First-principles data

Crystal & Symmetry & Method & Result \\
\hline
tetragonal Li2BaSiS4 & I-42m, #121 & GGA-PBEsol & density ρ 3.00 g cm⁻³; signed distance to the hull of all other phases (positive above) -15 meV per atom \\
TiMo2C3 & R-3m & r²SCAN & density ρ 7.55 g cm⁻³; signed distance to the hull of all other phases (positive above) 57 meV per atom; cohesive energy (E_coh) 6.89 eV atom⁻¹; DOS(E_F) 0.33 per eV per atom \\
MnNi2Bi & P-3m1 & r²SCAN+rVV10 & density ρ 10.14 g cm⁻³; signed distance to the hull of all other phases (positive above) 40 meV per atom; cohesive energy (E_coh) 4.09 eV atom⁻¹; DOS(E_F) 0.55 per eV per atom \\
non-crystalline SiO2–Ta2O5 (74.2 mol% SiO2, 25.8 mol% Ta2O5) & - & a learned potential & density ρ 4.108 g cm⁻³; number of atoms per unit volume 62.924 atoms/nm³; mean coordination number (CN) of cations 4.489 \\